Computed values

r²SCAN gives SiPN3 (P21, No. 4) a static dielectric constant κ of 7.6.
AM05 predicts that BeO2 (Pa-3, No. 205) (biaxial ε∥ = +2%, (001) plane) has a static dielectric constant κ of 15.7.
r2SCAN+U and HSE06 predicts that Bi3MnO7 (Pm, No. 6) has a static dielectric constant κ of 29.1.
r²SCAN predicts that SrLuCuSe3 (Cmcm, No. 63) has a static dielectric constant κ of 15.4.
r²SCAN gives Ag2AlBSe4 (I-4, No. 82) a static dielectric constant κ of 9.4.
r2SCAN+U and HSE06 gives CsFe(SO4)2 (P-3) a static dielectric constant κ of 7.7.
GGA-PBEsol predicts that KAsO3 (R-3, No. 148) has a static dielectric constant κ of 8.5.
GGA-PBEsol gives RbYIn2Br6 (R3, No. 146) a static dielectric constant κ of 10.8.